Simulation summary

At the GGA-PBEsol level, YFeCd₅ [P4/mmm, No. 123] (remark: not the ground state) shows a DOS within ~0.4 eV of EF of 0.844 states/eV per atom and a maximum spin magnetic moment on a single atom of 2.550 μ_B.
At the HSE level, Mn substituting for Co in Ir7Co [Fm-3m] (1 in 4) shows a DOS within ~0.4 eV of EF of 0.577 states/eV per atom, a spin polarisation in the vicinity of the Fermi level of -1.35 % and a maximum spin magnetic moment on a single atom of 4.215 μ_B.
According to MGGAC, Mn2N [Pnnm] has a DOS within ~0.4 eV of EF of 0.481 states/eV per atom, a spin polarisation in the vicinity of the Fermi level of -9.85 % and a maximum spin magnetic moment on a single atom of 2.594 μ_B. In experiments on Mn2N (orthorhombic, Pbcn), the ordered moment is 1.6 μB (for Mn, 120 K).
According to AM05, Sc₁₀In₃Sb₃ [P6̄2m, No. 189] has a DOS within ~0.4 eV of EF of 0.857 states/eV per atom.
At the GGA-PBEsol level, C substituting for B (5-fold site) in Sr3Rh8B6 [Fmmm] (1 in 12) shows a DOS within ~0.4 eV of EF of 0.261 states/eV per atom.
At the r²SCAN-L level, a Vac_Nb⁰ center (site 2 of 3) in Nb₃WVC₅ [R3m, No. 160] (40-atom simulation cell) shows a DOS within ~0.4 eV of EF of 0.416 states/eV per atom.
At the optB88-vdW level, Pb substituting for In (site 3 of 5) in Ca3In12Sn [P4/mmm] (1 in 24) shows a DOS within ~0.4 eV of EF of 0.496 states/eV per atom.
According to PBEsol+D4, a V_S⁰ center in USiS [P4/nmm, No. 129] (24-atom simulation cell) has a DOS within ~0.4 eV of EF of 1.740 states/eV per atom, a spin polarisation in the vicinity of the Fermi level of 52.52 %, a net spin magnetisation per cell of 14.43 μ_B and a maximum spin magnetic moment on a single atom of 1.578 μ_B.
At the r²SCAN level, an Ag_Pt center in PtCoO₂ [R3̄m, No. 166] (on 1 of 7 sublattice sites) (remark: doubtful: the average over energy may be far from the value at the Fermi level itself, and can even change the other way) shows a DOS within ~0.4 eV of EF of 0.146 states/eV per atom.
According to r²SCAN, Cu [P6/mmm] has a DOS within ~0.4 eV of EF of 0.290 states/eV per atom.
According to HSE, VMo [Pm3̄m, No. 221] has a DOS within ~0.4 eV of EF of 0.677 states/eV per atom.
According to r²SCAN, NbVMoAl [Ama2] (remark: doubtful: the average over energy may be far from the value at the Fermi level itself, and can even change the other way) has a DOS within ~0.4 eV of EF of 1.068 states/eV per atom.
According to GGA-PBEsol, Hf3NbZn8 [P3m1] has a DOS within ~0.4 eV of EF of 0.852 states/eV per atom.
At the r²SCAN level, La3CuAl3Si2 [P31m] shows a DOS within ~0.4 eV of EF of 0.439 states/eV per atom.
At the HSE level, a V_Si⁰ center (site 5 of 5) in TiCo₂NiSi₅ [P3m1, No. 156] (36-atom simulation cell) shows a DOS within ~0.4 eV of EF of 0.255 states/eV per atom.
At the rev-vdW-DF2 level, PtPdSe₃S [P1, No. 1] (remark: doubtful: it relaxed to a cell whose proportions differ from the given one's by over 8%) shows a DOS within ~0.4 eV of EF of 0.252 states/eV per atom and an energy relative to the ordered Cm structure of 0.007 meV per atom.
At the LDA level, Mo₃Co₄Ni₅ [P4/mmm, No. 123] (-1.5% axial strain in the [110] direction) shows a DOS within ~0.4 eV of EF of 1.281 states/eV per atom.
According to HSE, La₂Lu₂SiGeO [I4mm, No. 107] has a DOS within ~0.4 eV of EF of 0.595 states/eV per atom.
At the HISS level, Fe₆Cu₃PdNi₂ [P4/mmm, No. 123] shows a DOS within ~0.4 eV of EF of 0.355 states/eV per atom, a spin polarisation in the vicinity of the Fermi level of -43.75 % and a maximum spin magnetic moment on a single atom of 3.288 μ_B.
At the optB88-vdW level, K substituting for Sr in layered perovskite Sr2RuO4 [I4/mmm] (1 in 10) shows a DOS within ~0.4 eV of EF of 0.489 states/eV per atom.
According to LDA, a Zn_Al center (13-fold site) in Zr₅Al₄ [P6₃/mcm, No. 193] (on 1 of 16 sublattice sites) has a DOS within ~0.4 eV of EF of 0.903 states/eV per atom.
According to GGA-PBEsol, a Li_Ag center in SrAgZn₂In [C2, No. 5] (on 1 of 5 sublattice sites) has a DOS within ~0.4 eV of EF of 0.500 states/eV per atom.
At the LDA (VWN) level, Ba₄Sr₆PdPt [Pmmm, No. 47] (superlattice period 1 + 1) shows a DOS within ~0.4 eV of EF of 1.040 states/eV per atom.
At the r²SCAN level, HfCo₂Ga [P4/mmm, No. 123] shows a DOS within ~0.4 eV of EF of 0.692 states/eV per atom.
At the vdW-DF3-opt1 level, a V_K⁰ center in KTiS₂ [R3m, No. 160] (28-atom simulation cell) shows a DOS within ~0.4 eV of EF of 0.674 states/eV per atom.
According to LDA, HfZr₄Zn₃ [P4/mmm, No. 123] has a DOS within ~0.4 eV of EF of 0.823 states/eV per atom.
At the r²SCAN level, FePtNi₁₀ [C2/m, No. 12] (-1.6% axial strain in the [010] direction) shows a DOS within ~0.4 eV of EF of 0.948 states/eV per atom, a spin polarisation in the vicinity of the Fermi level of -69.81 %, a maximum spin magnetic moment on a single atom of 3.244 μ_B, a strain-induced change in total energy of 1.470 meV per atom and a stress along the uniaxial loading direction (positive for tension) of -2.613 GPa.
According to AM05, a Fe_Pt center in Cu3Au-type PtCu₃ (11.1% Fe doping) has a DOS within ~0.4 eV of EF of 0.507 states/eV per atom, a spin polarisation in the vicinity of the Fermi level of -24.00 %, a net spin magnetisation per cell of 3.735 μ_B and a maximum spin magnetic moment on a single atom of 2.900 μ_B.
At the HSE12s level, Gd3AlO [P-4m2] (at 1.5 GPa) shows a DOS within ~0.4 eV of EF of 0.452 states/eV per atom and a maximum spin magnetic moment on a single atom of 7.127 μ_B.
According to GGA-PBEsol, LaNiCuSi₂ [P4/nmm, No. 129] has a DOS within ~0.4 eV of EF of 0.419 states/eV per atom.
According to HSE, Y₄RuNi₃ [I4/mmm, No. 139] (I4/mmm ordered phase, 42% dissimilar pairs) has a DOS within ~0.4 eV of EF of 0.484 states/eV per atom.
At the r²SCAN+D3(BJ)-ATM level, a sheet of Nb₂Se₃ shows a DOS within ~0.4 eV of EF of 0.384 states/eV per atom.